Simulation summary

formula & space group & case & theory & remark & result \\
\hline
bismuth orthosilicate & I$\bar{4}$3d & - & vdW-DF2 & - & formation energy -2.19 eV per atom \\
Zr2Rh & Cmcm & - & r2SCAN meta-GGA & - & resistivity times mean free path along worst axis 28.5 ×10⁻¹⁶ Ω m²; spin polarisation of current -2 % \\
Nb$_2$RhTi$_5$ & Fmm2 & - & r2SCAN meta-GGA & - & absorption of a small sphere in water (400 to 700 nm) 13 μm²/μm³; absorption of a small sphere in water (700 to 1350 nm) 4.2 μm²/μm³ \\
BiGaPt$_2$Zr$_2$ & I$\bar{4}$2d & evaluated at temperature T = 300 K & r2SCAN meta-GGA & - & frequency below which heat is carried (50%) 43 cm-1; frequency below which heat is carried (90%) 93 cm-1 \\
SrMg2In6 & Immm & - & r2SCAN meta-GGA & - & bulk modulus 41 GPa \\
(001)-oriented Au$_4$Sc surface & I4/m & 8.1 Å thick & HSE03 & doubtful: it includes the strain energy of another functional's geometry & surface energy 1.41 J/m² \\
AsH$_2$InO$_5$ & P$\bar{1}$ & - & r2SCAN meta-GGA & - & theoretical widest gap near the Fermi level 3.170 eV; theoretical gap between filled and empty levels 3.170 eV \\
CdF$_9$K$_3$Ni$_2$ & P$\bar{3}$m1 & - & r²SCAN+U & - & electron mass (in the ab plane) 0.63 m_e; electron mass (along c) 0.61 m_e \\
AuLa$_6$RhRu$_2$ & R3 & - & r2SCAN meta-GGA & - & plasma frequency 2.26 eV; rms Fermi velocity 3.36 ×10⁵ m/s; resistivity times mean free path 34.0 ×10⁻¹⁶ Ω m²; lowest plasma frequency 2.13 eV; highest plasma frequency 2.50 eV; resistivity times mean free path along best axis 28.3 ×10⁻¹⁶ Ω m² \\
CuFeO$_4$Rh & C222$_1$ & - & r²SCAN+U & - & electron mass (along a) 2.1 m_e; electron mass (along c) 4.6 m_e; electron mass (along b) 17 m_e \\
Fd-3m ZrW2(100) on I41md TaAs(001) & - & - & r²SCAN+rVV10 & - & shortest distance across 2.55 Å \\
B$_4$CaS$_7$ & Pmn2$_1$ & Si substitutional on B, at (0.12, 0.67, 0.37) on the 4b Wyckoff position & r²SCAN with HSE06 band edges & - & transition level above valence band (+1/-1) 2.72 eV; transition level below conduction band (+1/-1) 1.05 eV \\
Ge$_5$SiSn$_4$ & Cm & - & DFT (PBEsol) & - & volume 26.9 Å³ per atom \\
cubic pyrochlore cadmium pyroniobate & - & - & r2SCAN meta-GGA & - & formation energy -2.36 eV per atom \\
C$_5$Ge$_3$Pb$_4$ & P3m1 & - & DFT (PBEsol) & - & volume 17.3 Å³ per atom \\
BaGeS$_3$ & C2/m & - & r²SCAN+rVV10 & - & nearest neighbours (Ge–S) 2.16 Å; nearest neighbours (Ba–S) 3.23 Å \\
Ga5Al3Sb4As4 & Amm2 & +3% uniaxial strain along [100] & r2SCAN meta-GGA & - & volume 26.3 Å³ per atom \\
AuBa$_8$Sb$_5$ & I$\bar{4}$ & - & HSE06 hybrid DFT & - & theoretical least direct gap 1.30 eV; theoretical band gap with spin-orbit coupling 0.91 eV; theoretical least direct gap with spin-orbit coupling 1.06 eV \\
CaIn$_3$Ir$_2$ & Cmcm & - & r2SCAN meta-GGA & - & field gradient Vzz (Ca) -4.90 ×10²¹ V/m²; field gradient's asymmetry (Ca) 0.54; quadrupole coupling size (Ca) 4.83 MHz; highest NQR line (Ca) 1.00 MHz \\
Sc3HfOs8 & P3m1 & - & r2SCAN meta-GGA & - & magnetic moment 0.00 μB per atom \\
AlB$_4$Cr$_2$V & Pmmm & - & r2SCAN meta-GGA & - & shear modulus 201 GPa; Young's modulus 457 GPa; Poisson ratio 0.13; density 5.29 g/cm³; hydrostatic bulk modulus 206 GPa; universal anisotropy index 0.09 \\
BaMgHg2Al2 & P-3m1 & on the lattice of BaMgAu2Al2 & PET-MAD-S 1.6 (machine-learned potential) & without LO-TO splitting & highest zone-center phonon 296 cm⁻¹ \\
Ba(OH)$_2$·H$_2$O & Pmc2$_1$ & p-type transport & r²SCAN with spin–orbit coupling & - & Seebeck coefficient at 300 K (doping 1e+18 per cm³) 740 μV/K; Seebeck coefficient at 300 K (doping 1e+19 per cm³) 542 μV/K; Seebeck coefficient at 300 K (doping 1e+20 per cm³) 347 μV/K; Seebeck coefficient at 300 K (doping 1e+21 per cm³) 178 μV/K \\
CuIr$_4$Y$_5$ & P4/mmm & - & r2SCAN meta-GGA & - & plasma frequency 3.52 eV; rms Fermi velocity 5.14 ×10⁵ m/s; resistivity times mean free path 22.8 ×10⁻¹⁶ Ω m²; lowest plasma frequency 3.45 eV; highest plasma frequency 3.66 eV; resistivity times mean free path along best axis 21.7 ×10⁻¹⁶ Ω m² \\
Zn2CoTeO6 & C2/c & - & r²SCAN+U & - & magnetic moment 0.00 μB per atom \\
pyrite-type ruthenium disulphide & Pa$\bar{3}$ & F substitutional on S, under the most favorable growth conditions for the defect & r²SCAN with HSE06 band edges & - & formation energy with Fermi level in mid gap 0.73 eV \\
AsCo$_2$MgP & I4mm & - & HSE06 hybrid DFT & - & volume 13.3 Å³ per atom \\
Pb$_3$SeTe$_4$Zn$_2$ & R3m & - & HSE06 hybrid DFT & - & theoretical band gap 0.00 eV \\
Bi$_2$CrHf$_6$ & P$\bar{6}$2m & - & r2SCAN meta-GGA & - & nearest neighbours (Hf–Cr) 2.64 Å; nearest neighbours (Hf–Bi) 3.04 Å \\
Bi$_2$BrHoO$_4$ & P4/mmm & p-type transport & HSE06 hybrid DFT & - & Seebeck coefficient at 900 K (doping 1e+18 per cm³) 725 μV/K; Seebeck coefficient at 900 K (doping 1e+19 per cm³) 527 μV/K; Seebeck coefficient at 900 K (doping 1e+20 per cm³) 332 μV/K; Seebeck coefficient at 900 K (doping 1e+21 per cm³) 156 μV/K \\
NaO$_4$PaSr & Imma & - & r2SCAN meta-GGA & - & distance to the next valence band 0.16 eV \\
(001)-oriented Ni$_2$Pt$_2$W surface & C2/m & 8.6 Å thick & SevenNet-0 (machine-learned potential) & - & surface energy 1.99 J/m² \\